Simulation summary

[r²SCAN] Mg2BiO4 (Fd-3m): volume = 12.3 Å³/atom
[r²SCAN] CaNaAsO4 (Pnma), absolute temperature 600 K: lattice thermal conductivity (a) = 1.8 W/(m K), lattice thermal conductivity (b) = 2.2 W/(m K), lattice thermal conductivity (c) = 2.0 W/(m K)
[r²SCAN] Ga2Au2Y (P4/nmm): shear modulus = 27.7 GPa, Young's modulus = 76.7 GPa, Poisson ratio = 0.38, density = 10.6 g/cm³, hydrostatic bulk modulus = 110 GPa, universal anisotropy index = 0.56
[GGA-PBEsol] CdZnPt8Co2 (I4/mmm): density of states within about 0.4 eV of the Fermi level = 0.835 states/eV per atom, spin polarisation near the Fermi level = -26.15 %, shear modulus (Hill average) = 87.49 GPa, Young's modulus (Hill average) = 233.9 GPa, highest zone-centre vibration of the computed cell = 249.7 cm⁻¹, largest spin moment on one atom = 1.997 μB
[r²SCAN] TiMn6Ge6 (P6/mmm): states at the Fermi level = 0.30 per eV per atom
[r²SCAN] Ba5Bi2O10 (Cc), (001) surface, ending in half a plane of O over Ba and 2 O, from the bulk band edges: surface electron affinity = 1.30 eV
[r²SCAN] AlRhO3 (R3c): net magnetic moment = 0.00 μB/atom
[r²SCAN] TaZr3 (Pmmn): plasma frequency = 3.92 eV, rms Fermi velocity = 3.81 ×10⁵ m/s, resistivity times mean free path = 13.3 ×10⁻¹⁶ Ω m², lowest plasma frequency = 3.85 eV, highest plasma frequency = 3.97 eV, resistivity times mean free path along best axis = 12.6 ×10⁻¹⁶ Ω m²
[DD-RSH-CAM] chalcopyrite AlGaP2, V_P (remark: further charges may be stable): transition level above valence band (+3/+1) = 0.36 eV, transition level below conduction band (+3/+1) = 2.04 eV, transition level above valence band (+1/-1) = 1.55 eV, transition level below conduction band (+1/-1) = 0.85 eV
[r²SCAN] AlNi2Nb (P63/mmc): volume = 13.4 Å³/atom
[r²SCAN] SnBa3S4 (Pmm2): powder d = 103 pm/V, largest d with pump and harmonic polarised alike = 183 pm/V, Miller ratio = 0.774 pm/V
[r2SCAN+rVV10] AlSr2GeP(001) slab (P21/m), Sr-terminated, with Ge beneath: outer atoms move out from slab middle (Sr) = -0.20 Å
[r²SCAN] CoFe2Ge (P4/mmm): permittivity at 633 nm (ε1) = -6.1, permittivity at 633 nm (ε2) = 16
[r2SCAN+rVV10] ZnLa2P (Cmcm): field gradient Vzz (Zn) = 5.29 ×10²¹ V/m², field gradient's asymmetry (Zn) = 0.52, quadrupole coupling size (Zn) = 15.6 MHz, highest NQR line (Zn) = 4.47 MHz, field gradient Vzz (P) = -0.25 ×10²¹ V/m², field gradient's asymmetry (P) = 0.96
[r²SCAN] Co2SbAs (Pmmn), 121Sb Mössbauer parameters: isomer shift against InSb (Sb) = 0.95 mm/s, quadrupole coupling (Sb) = -5.53 mm/s, field gradient Vzz (Sb) = 12.6 ×10²¹ V/m², field gradient's asymmetry (Sb) = 0.31
[r²SCAN] Ir4CaSi3 (P4/mmm): interband ε2 (0.5 eV) = 70, interband ε2 (0.75 eV) = 43, interband ε2 (1 eV) = 24, interband ε2 (1.25 eV) = 16, interband ε2 (1.5 eV) = 9.2, interband ε2 (2 eV) = 13
[r²SCAN] potassium nitrate-IV: nearest neighbours (N–O) = 1.25 Å, nearest neighbours (K–O) = 2.76 Å
[r²SCAN] BaMg7Al5 (Cm), neutral Al vacancy (next to 3 Al and 7 Mg), 26-atom cell: mean outward shift of the defect site's first shell of neighbours = -0.015 Å, largest shift of a host atom = 0.087 Å
[r²SCAN] Eu3Cu2Zn2P4 (P-3m1): calculated whole band gap of the insulating spin = 0.36 eV
[HSE] Ba2GeF8 (C2/m): electronic permittivity = 2.23, refractive index = 1.49, birefringence = 0.027, reflectance below the gap = 0.039, electronic polarisability = 11.6 Å³ per formula unit
[r2SCAN+rVV10] NbTaHg2S4 (Pm): density = 7.75 g/cm³, energy above competing phases = -3 meV/atom, cohesive energy = 4.55 eV/atom, states at Fermi level = 0.28 per eV per atom
[r²SCAN] Al2CoTa (P4/mmm): colour CIELAB (L*) = 76, colour CIELAB (a*) = 2, colour CIELAB (b*) = 1, colour CIELAB (C*) = 2
[r2SCAN+rVV10 shifted to the HSE06 gap] AlRbSe2 (Fddd): refractive index at long wavelengths = 2.03, electronic permittivity = 4.12, refractive index at 589 nm = 2.10, birefringence at long wavelengths = 0.071, birefringence at 589 nm = 0.077, Abbe number = 20
[rev-vdW-DF2] Al2PtIrMg4 (P-6m2): volume = 17.6 Å³/atom